DFT results

Hf2Ge in I4/mcm, #140 | PBEsol | unit-cell volume (Z = 4): 226.5 Å³
ZnSnF4 in C2/c | r²SCAN | unit-cell volume (Z = 4): 337.7 Å³
ZrWTe8 in P422 | PBE | unit-cell volume: 313.8 Å³ | number of formula units Z: 1
KB2H7 in Pca2_1, #29 | r²SCAN | unit-cell volume: 424.8 Å³ | number of atoms in the cell: 40
SnPdF6 in R-3m, #166 | PBEsol | unit-cell volume (hexagonal axes): 311.4 Å³ | number of formula units Z: 3
PbTlGeO3F in P-6m2, #187 | PBEsol | unit-cell volume (7 atoms): 136.1 Å³
Pt2SSe2Te in P3m1, #156 | LDA (remark: doubtful: it relaxed to a cell whose proportions differ from the given one's by over 8%) | unit-cell volume: 118.1 Å³ | number of formula units Z: 1
Rb3LiGe4 in Pnma | PBEsol | unit-cell volume: 1003 Å³ | number of formula units Z: 4
C7H5Br2NO2 in P-1 | r2SCAN+rVV10 | unit-cell volume (34 atoms): 401.8 Å³ | volume per atom: 11.82 Å³
Cu2Te in Pmmn, #59 | r²SCAN | unit-cell volume (6 atoms): 114.1 Å³ | volume per atom: 19.01 Å³
B3As2N in Cmc21 | PBEsol | unit-cell volume: 252.6 Å³ | number of formula units Z: 4
In2Sr2Se5 in Ima2, #46 | SevenNet-0 (machine-learned potential) | unit-cell volume (36 atoms): 1107 Å³
VAl7Si8O28 in P1, #1 | r²SCAN | unit-cell volume (Z = 1): 468.6 Å³ | volume per atom: 10.65 Å³
Al3Cu2Ag in P2/m, #10 | PET-OMat-S (machine-learned potential) | unit-cell volume: 87.82 Å³ | number of atoms in the cell: 6
NiLiMg2 in P4/mmm, #123 | TPSS | unit-cell volume (4 atoms): 63.54 Å³ | volume per atom: 15.88 Å³
GaBiTeO6 in P321, #150 | r²SCAN | unit-cell volume (Z = 3): 339.4 Å³ | volume per atom: 12.57 Å³